Simulation summary

| Compound | Symmetry | Functional | Result |
|---|---|---|---|
| Sc6GeSe5 | C2/m, no. 12 | DFT-r2SCAN | Sc 3d PDOS at E_F (states/eV/Sc atom) 0.89; Ge 4s PDOS at E_F (states/eV/Ge atom) 0.003; Ge 4p PDOS at E_F (states/eV/Ge atom) 0.066; Se 4p PDOS at E_F (states/eV/Se atom) 0.060 |
| Sc3Y | Cmcm, no. 63 | DFT-r2SCAN | Y 4d PDOS at E_F (states/eV/Y atom) 0.79; Sc 3d PDOS at E_F (states/eV/Sc atom) 0.78 |
| ZnCuFe2 | Cmm2, no. 35 | DFT-r2SCAN | Fe 3d PDOS at E_F (states/eV/Fe atom) 0.42; Cu 3d PDOS at E_F (states/eV/Cu atom) 0.10; Zn 3d PDOS at E_F (states/eV/Zn atom) 0.008 |
| Ga4NiFeSc2 | Amm2, no. 38 | DFT-r2SCAN | Sc 3d PDOS at E_F (states/eV/Sc atom) 0.63; Fe 3d PDOS at E_F (states/eV/Fe atom) 0.88; Ni 3d PDOS at E_F (states/eV/Ni atom) 0.37; Ga 4s PDOS at E_F (states/eV/Ga atom) 0.019; Ga 4p PDOS at E_F (states/eV/Ga atom) 0.22 |
| Sn5InFe3 | P6/mmm, no. 191 | DFT-r2SCAN | Fe 3d PDOS at E_F (states/eV/Fe atom) 0.44; In 5s PDOS at E_F (states/eV/In atom) 0.044; In 5p PDOS at E_F (states/eV/In atom) 0.22; Sn 5s PDOS at E_F (states/eV/Sn atom) 0.066; Sn 5p PDOS at E_F (states/eV/Sn atom) 0.23 |
| RaMnBi2 | I4/mmm | r2SCAN+rVV10 | Ra 6d PDOS at E_F (states/eV/Ra atom) 0.26; Mn 3d PDOS at E_F (states/eV/Mn atom) 0.011; Bi 6s PDOS at E_F (states/eV/Bi atom) 0.003; Bi 6p PDOS at E_F (states/eV/Bi atom) 0.17 |
| Ag2CuTeS4 | I-4 | DFT-r2SCAN | Ag 4d PDOS at E_F (states/eV/Ag atom) 0.17; Cu 3d PDOS at E_F (states/eV/Cu atom) 0.54; Te 5s PDOS at E_F (states/eV/Te atom) 0.40; Te 5p PDOS at E_F (states/eV/Te atom) 0.058; S 3p PDOS at E_F (states/eV/S atom) 0.73 |
| La4PNSe2 | P2/m | r2SCAN+rVV10 | La 5d PDOS at E_F (states/eV/La atom) 0.57; La 4f PDOS at E_F (states/eV/La atom) 0.083; P 3p PDOS at E_F (states/eV/P atom) 0.068; N 2p PDOS at E_F (states/eV/N atom) 0.042; Se 4p PDOS at E_F (states/eV/Se atom) 0.066 |